r²SCAN gives tetragonal ZrTaSi2As2 [P4mm] a reflectance (450 nm) of 51 %, a reflectance (550 nm) of 47 %, a reflectance (633 nm) of 43 % and a reflectance (650 nm) of 42 %. r²SCAN predicts that trigonal Rb2Pu(PO4)2 [P-3] has an energy above hull of 0.0 meV/atom, a cohesive energy of 5.37 eV/atom, a density of 4.32 g/cm³ and a formation energy with spin-orbit coupling of -2.748 eV/atom. r2SCAN+U predicts that triclinic La4Co3RuO12 [P-1] has an electrons per atom (filled shells, La 5d) of 1.1, a band centre from the valence band top (filled shells, La 5d) of -3.37 eV, an electrons per atom (filled shells, La 4f) of 0.2, a band centre from the valence band top (filled shells, La 4f) of -2.36 eV, an electrons per atom (filled shells, Co 3d) of 7.1 and a band centre from the valence band top (filled shells, Co 3d) of -2.75 eV. r²SCAN gives PuCuAsO [P4/nmm] a magnetisation of 0.79 T and a spin polarisation at Fermi level of 74 %. r²SCAN predicts that PdCu5Zn4 [C2/m] has a permittivity at 633 nm (ε1) of -13 and a permittivity at 633 nm (ε2) of 6.2. r²SCAN predicts that monoclinic Nb2SnC (niobium tin carbide) [C2/m] has a nearest neighbours (Nb–C) of 2.19 Å and a nearest neighbours (Nb–Sn) of 2.97 Å. r2SCAN+U+rVV10 gives Cs3LiCu2Br8 [C2/m] a formation energy of -1.3 eV/atom. HSE gives hexagonal Rb2Si4O9 [P6_3/m] a computed band gap of 6.7 eV.